Computed values

1. In₄Rh₂Hf₅ (Pbam): DFT (r2SCAN) closest Hf–Rh contact distance 2.66 Å, closest Rh–In contact distance 2.87 Å, nearest-neighbour spacing d(Hf–Hf) 3.05 Å
2. Zn₂LaSrSb₂ (P-3m1): DFT-PBEsol ΔH_f -0.69 eV per atom
3. C4H8N2O3 (P21/c), neutral H vacancy, site 4e at 0.21 0.75 0.53, H-rich: r2SCAN+rVV10 defect formation energy 1.49 eV
4. InGa3N4 (P-43m), N on In's site: r2SCAN with HSE06 band edges (remark: further charges may be stable) number of unpaired electrons per defect of charge +2 0.00, number of unpaired electrons per defect of charge +1 1, number of unpaired electrons per defect of charge 0 0.00
5. vertical Bi₂Te₂S/GaSe heterostructure of monolayers: HSE06 with r2SCAN's spin-orbit shift calculated band gap of GaSe 2.98 eV
6. Zn₁₁AuCa (C2/m): DFT (r2SCAN) CIE 1976 lightness 88, CIELAB a* (+ red, − green) 0.00, b* value 0.00, chroma C* 0.00
7. ordered Ga₀.₅Al₀.₅P (R3m), (01-18)-oriented surface, outermost layer GaAlP₂, subsurface GaAlP₂: DFT (r2SCAN) average surface energy 0.98 J/m^2, unoccupied surface-state position below the conduction band edge 0.44 eV, directionally averaged mean tensile surface stress f 0.6 N/m
8. AlMg₂AgS₄ (I-42m): DFT (r2SCAN) bulk modulus K 64 GPa
9. CoMgGe (Pnma): DFT (r2SCAN) calculated bandgap energy 0.00 eV
10. a-Ge–Sb–Se (40 at.% Ge, 29 at.% Sb and 31 at.% Se): r2SCAN+rVV10 (remark: a learned potential made the glass) harmonic heat capacity at 500 K 0.276 J/g·K, harmonic heat capacity at 600 K 0.278 J/g·K
11. C15H10F5NO (Cc): r2SCAN+rVV10 electron effective mass at 4° from the c axis 16 m0
12. AgBrCl (P21/m), +2% uniaxial strain along [010]: rVV10 lowest zone-centre optic mode frequency (negative when imaginary) 30.13 1/cm
13. PbB₄O₇ (Pmn2₁), neutral O vacancy, in the oxygen-rich limit: DFT (r2SCAN) defect formation energy 6.18 eV
14. MnSbS₂Cl (Pnma): r2SCAN+rVV10 electron effective mass along [010] 0.23 m0, m_e* along a 1.6 m0, m_e* along c 2.5 m0
15. PuAcLa₂O₈ (P2/m): r2SCAN+U energy above the convex hull 72 meV/atom, ρ_calc 7.97 g/cm3
16. Ti3S4SeTe (P3m1), at 2 GPa: r2SCAN+D3(BJ) unit-cell edge length a 3.441 Å, unit-cell edge length c 17.32 Å, ρ_calc 4.472 g/cm3, avg. NN distance r_NN 2.470 Å, shortest center-to-vertex distance in the S coordination polyhedron 2.417 Å, distance from S to its farthest first-shell neighbor 2.427 Å